DFT results

According to r2SCAN, TaW2Mo (space group Imm2) has a bare plasma frequency ωpl of 6.51 eV, a √⟨v_F²⟩ of 8.52 ×10⁵ m/s, a ρ0λ product of 10.8 ×10⁻¹⁶ Ω m², a minimum plasma frequency of 6.21 eV, a maximum plasma energy ħω_p of 6.73 eV and a best-axis ρλ of 10.3 ×10⁻¹⁶ Ω m².
According to r2SCAN, CrRh6In5 (space group Cmmm) has a bare plasma frequency ωpl of 2.55 eV, a √⟨v_F²⟩ of 3.43 ×10⁵ m/s, a ρ0λ product of 29.2 ×10⁻¹⁶ Ω m², a minimum plasma frequency of 2.40 eV, a maximum plasma energy ħω_p of 2.77 eV and a best-axis ρλ of 26.9 ×10⁻¹⁶ Ω m².
According to r2SCAN, Sr3La2N4 (space group C2/m) has a bare plasma frequency ωpl of 0.39 eV, a √⟨v_F²⟩ of 1.34 ×10⁵ m/s, a ρ0λ product of 491 ×10⁻¹⁶ Ω m², a minimum plasma frequency of 0.25 eV, a maximum plasma energy ħω_p of 0.53 eV and a best-axis ρλ of 282 ×10⁻¹⁶ Ω m².
According to r2SCAN, Ge2 Rh3 (space group P-3m1) has a bare plasma frequency ωpl of 5.22 eV, a √⟨v_F²⟩ of 7.61 ×10⁵ m/s, a ρ0λ product of 14.5 ×10⁻¹⁶ Ω m², a minimum plasma frequency of 5.04 eV, a maximum plasma energy ħω_p of 5.31 eV and a best-axis ρλ of 14.3 ×10⁻¹⁶ Ω m².
According to r2SCAN, In1 Y2 Zn7 (space group P-4m2) has a bare plasma frequency ωpl of 5.75 eV, a √⟨v_F²⟩ of 7.36 ×10⁵ m/s, a ρ0λ product of 11.7 ×10⁻¹⁶ Ω m², a minimum plasma frequency of 5.30 eV, a maximum plasma energy ħω_p of 5.97 eV and a best-axis ρλ of 10.9 ×10⁻¹⁶ Ω m².
According to r2SCAN, CaIr2Ga2 (space group P4/nmm) has a bare plasma frequency ωpl of 3.79 eV, a √⟨v_F²⟩ of 5.77 ×10⁵ m/s, a ρ0λ product of 20.3 ×10⁻¹⁶ Ω m², a minimum plasma frequency of 2.42 eV, a maximum plasma energy ħω_p of 4.32 eV and a best-axis ρλ of 15.8 ×10⁻¹⁶ Ω m².
According to r2SCAN, Zn3Sn (space group P-1) has a bare plasma frequency ωpl of 6.88 eV, a √⟨v_F²⟩ of 11.4 ×10⁵ m/s, a ρ0λ product of 12.7 ×10⁻¹⁶ Ω m², a minimum plasma frequency of 5.52 eV, a maximum plasma energy ħω_p of 8.31 eV and a best-axis ρλ of 9.17 ×10⁻¹⁶ Ω m².
According to r²SCAN+rVV10, Au1 Ba2 Hf1 Se5 (space group Cmc21) has a bare plasma frequency ωpl of 1.39 eV, a √⟨v_F²⟩ of 3.35 ×10⁵ m/s, a ρ0λ product of 90.8 ×10⁻¹⁶ Ω m², a minimum plasma frequency of 0.34 eV, a maximum plasma energy ħω_p of 2.25 eV and a best-axis ρλ of 37.6 ×10⁻¹⁶ Ω m².
According to r2SCAN, Ni5Cu3 (space group Cmmm) has a bare plasma frequency ωpl of 5.84 eV, a √⟨v_F²⟩ of 4.32 ×10⁵ m/s, a ρ0λ product of 8.06 ×10⁻¹⁶ Ω m², a minimum plasma frequency of 5.76 eV, a maximum plasma energy ħω_p of 5.96 eV and a best-axis ρλ of 7.49 ×10⁻¹⁶ Ω m².
According to r2SCAN, Ag2 Cu1 Pt1 (space group Pmm2) has a bare plasma frequency ωpl of 6.23 eV, a √⟨v_F²⟩ of 8.83 ×10⁵ m/s, a ρ0λ product of 11.7 ×10⁻¹⁶ Ω m², a minimum plasma frequency of 5.68 eV, a maximum plasma energy ħω_p of 6.63 eV and a best-axis ρλ of 9.46 ×10⁻¹⁶ Ω m².
According to r2SCAN, Fe5Te4 (space group C2/m) has a bare plasma frequency ωpl of 1.97 eV, a √⟨v_F²⟩ of 2.83 ×10⁵ m/s, a ρ0λ product of 38.5 ×10⁻¹⁶ Ω m², a minimum plasma frequency of 1.67 eV, a maximum plasma energy ħω_p of 2.39 eV and a best-axis ρλ of 27.8 ×10⁻¹⁶ Ω m².
According to r2SCAN, Sc4BS3 (space group Cmmm) has a bare plasma frequency ωpl of 3.73 eV, a √⟨v_F²⟩ of 6.30 ×10⁵ m/s, a ρ0λ product of 22.4 ×10⁻¹⁶ Ω m², a minimum plasma frequency of 3.56 eV, a maximum plasma energy ħω_p of 3.89 eV and a best-axis ρλ of 21.2 ×10⁻¹⁶ Ω m².